First-principles data

compound; symmetry; functional; remark; result
Lu3RhNi2; P4/mmm, tetragonal; r²SCAN; -; unit-cell volume (Z = 1) 107.4 Å³
Ag2GeS3; P2_1/c, monoclinic; r²SCAN; -; "unit-cell volume 546.5 Å³; number of atoms in the cell 24; volume per atom 22.77 Å³"
MgSb2C2; P-3m1, trigonal; GGA-PBEsol; doubtful: it relaxed to a cell whose proportions differ from the given one's by over 8%; "unit-cell volume 83.01 Å³; number of formula units Z 1"
DyRbSe2; R-3m; GGA-PBEsol; -; unit-cell volume (hexagonal axes, 12 atoms) 355.8 Å³
BaSr4PbBi2; I-4m2, tetragonal; r²SCAN; -; "unit-cell volume 788.3 Å³; number of atoms in the cell 16"
ordered Nb2Te0.25S0.75; I4mm, tetragonal; r2SCAN+D3(BJ); -; "unit-cell volume 445.9 Å³; number of atoms in the cell 24"
CrP4; C2/c; GGA-PBE; -; "unit-cell volume 300.0 Å³; number of formula units Z 4"
Pt3Hg; Pm-3m; GGA-PBEsol; -; unit-cell volume (4 atoms) 64.36 Å³
SnSiO4; C222_1, orthorhombic; SevenNet-l3i5+D3(BJ) (machine-learned potential); -; "unit-cell volume 367.1 Å³; number of formula units Z 4; volume per atom 15.29 Å³"
CdPdAu6; I4/mmm, tetragonal; r²SCAN; -; unit-cell volume (16 atoms) 278.2 Å³
AgGaSO; I2_12_12_1, orthorhombic; GGA-PBEsol; -; unit-cell volume (16 atoms) 267.6 Å³
La3V3Tl2C2; P-4m2, tetragonal; PET-OMat-S (machine-learned potential); -; "unit-cell volume 216.3 Å³; number of formula units Z 1"
HfRu2NbO8; P2/m, monoclinic; SevenNet-l3i5 (machine-learned potential); -; "unit-cell volume 140.1 Å³; number of formula units Z 1"
Sc15VReRu8Pt7; R3m; GGA-PBEsol; -; "unit-cell volume (hexagonal axes, Z = 3) 1555 Å³; volume per atom 16.20 Å³"
Ti3Ga; Pm-3m, cubic; revTPSS; -; unit-cell volume (Z = 1) 62.43 Å³
Bi14O16(SO2)(SO4)4; C2; r2SCAN+rVV10; -; "unit-cell volume 1572 Å³; number of formula units Z 2"
Bi2Ga4O9; Pbam; PBE+D3; -; "unit-cell volume (30 atoms) 397.8 Å³; volume per atom 13.26 Å³"
MgZnSiGeO6; R3, rhombohedral; GGA-PBEsol; -; "unit-cell volume (hexagonal axes) 281.3 Å³; number of formula units Z 3; volume per atom 9.377 Å³"
Pb2HfSnO6; P4/mmm, tetragonal; r²SCAN; -; unit-cell volume (10 atoms) 137.8 Å³
ScZrSnN; P-6m2; MACE-MPA-0 (machine-learned potential); -; unit-cell volume (8 atoms) 138.3 Å³
ferrous telluride; Cmme, orthorhombic; r2SCAN+rVV10; -; "unit-cell volume 201.1 Å³; number of atoms in the cell 8; volume per atom 25.14 Å³"
Sc4SN3; Pm-3m; PET-OMAD-S (machine-learned potential); -; unit-cell volume (8 atoms) 100.7 Å³
MnAgZn2; P4/mmm, tetragonal; r²SCAN; -; "unit-cell volume 59.92 Å³; number of atoms in the cell 4"
Li2HgSnTeSe3; Cm, monoclinic; PET-OMat-S (machine-learned potential); -; "unit-cell volume 457.4 Å³; number of formula units Z 2"